Calculated properties

Formula & Symmetry & System & Theory & Remark & Result \\
\hline
Cs$_2$VCl$_6$ & I4/mmm & - & r2SCAN+U+rVV10 shifted to the HSE06 gap & - & refractive index at 589 nm (across c) 1.97; refractive index at 589 nm (along c) 1.93 \\
C$_6$H$_{18}$Cl$_2$N$_2$O$_4$ & P1 & - & r2SCAN+rVV10 & - & mean electron effective mass 6.80 m_e \\
Ge5As5P24 & P-1 & - & r2SCAN+rVV10 & - & formation energy 0.0 eV/atom \\
YbRhIn$_5$ & P4/mmm & - & DFT (r2SCAN) & - & states at the Fermi level 0.37 per eV per atom \\
Cr(NH3)2F3 & C2/m & - & r2SCAN+U+rVV10 & - & energy above hull 3 meV/atom; density 2.45 g/cm³ \\
Ti$_3$VC$_3$ & Cmcm & - & DFT (r2SCAN) & - & elastic constant (C11) 430 GPa; elastic constant (C12) 129 GPa; elastic constant (C13) 114 GPa; elastic constant (C22) 398 GPa; elastic constant (C23) 78.1 GPa; elastic constant (C33) 460 GPa \\
Sc$_2$Ge & P6$_3$/mmc & - & DFT (PBEsol) & - & bulk modulus 87 GPa \\
MnPt$_7$ & Fm-3m & - & DFT (r2SCAN) & - & rms displacement along one axis at 298 K (Mn) 0.078 Å; rms displacement along one axis at 298 K (Pt) 0.070 Å \\
Ni$_9$Sn$_2$S$_2$ & I-4m2 & - & DFT (r2SCAN) & - & absorption of a small sphere in water (400 to 700 nm) 23 μm²/μm³; absorption of a small sphere in water (700 to 1350 nm) 3.8 μm²/μm³ \\
La$_2$PbI$_2$ & R-3m & - & r2SCAN+D3(BJ) & - & volume 41 Å³/atom \\
Mn$_2$FeSn$_3$ & Cmmm & species: O2 & DFT (r2SCAN) & - & energy given off on taking up O2 7.44 eV per molecule; mass that the first step takes up as O2 6.1 % \\
Nb$_3$Ru$_4$Sn & R-3m & - & vdW-DF3-opt2 & - & formation energy -0.2 eV/atom \\
Hf$_4$ZrPd & P4/mmm & - & DFT (r2SCAN) & - & computed band gap 0.0 eV \\
CoIn$_8$Ga$_7$Sb$_{16}$ & I-42m & - & r2SCANh & - & volume 31 Å³/atom \\
Mg$_2$SiGeAs$_4$ & I-4 & - & DFT (r2SCAN) & - & lowest optical phonon at the zone centre (negative if imaginary) 81.30 cm⁻¹ \\
Y2Zr3Zn2 & R3m & - & DFT (r2SCAN) & - & interband ε2 (0.5 eV) 78; interband ε2 (0.75 eV) 56; interband ε2 (1 eV) 43; interband ε2 (1.25 eV) 30; interband ε2 (1.5 eV) 31; interband ε2 (2 eV) 26 \\
Ni$_3$Ir & P6$_3$/mmc & - & DFT (r2SCAN) & - & resistivity times mean free path along worst axis 8.12 ×10⁻¹⁶ Ω m²; spin polarisation of current 39 % \\
La$_3$RuC$_3$ & Cmcm & - & DFT (r2SCAN) & - & absorption of a small sphere in water (400 to 700 nm) 13 μm²/μm³; absorption of a small sphere in water (700 to 1350 nm) 7.2 μm²/μm³ \\
Ti4WCo3 & P4/mmm & - & DFT (r2SCAN) & - & absorption of a small sphere in water (400 to 700 nm) 9.7 μm²/μm³; absorption of a small sphere in water (700 to 1350 nm) 5.2 μm²/μm³ \\
Pt$_3$In$_2$S$_2$ & R-3m & - & DFT (r2SCAN) & - & volume 19 Å³/atom \\
GaP(110)/CuCl(110) junction & - & - & r2SCAN+rVV10 & not checked against measurements & valence offset (film less substrate) -0.57 eV; conduction offset (film less substrate) 0.32 eV \\
amorphous TiO2 & - & Re on Ti's site, mean over sites & hybrid DFT (HSE06) & this method missed its lab check; a learned potential made the glass & vertical level above valence band (charge +1 to +2) 1.63 eV; vertical level below conduction band (charge +1 to +2) 2.61 eV; vertical level above valence band (charge 0 to +1) 2.01 eV; vertical level below conduction band (charge 0 to +1) 2.23 eV \\
Zr3Se5Te & R3 & -3% biaxial strain in the (0001) plane & TM & - & density of states within about 0.2 eV of the Fermi level 0.110 states/eV per atom \\
Ba$_3$In$_9$Bi$_2$ & Immm & - & DFT (r2SCAN) & - & plasma frequency 3.82 eV; rms Fermi velocity 6.43 ×10⁵ m/s; resistivity times mean free path 22.8 ×10⁻¹⁶ Ω m²; lowest plasma frequency 2.89 eV; highest plasma frequency 4.43 eV; resistivity times mean free path along best axis 17.6 ×10⁻¹⁶ Ω m² \\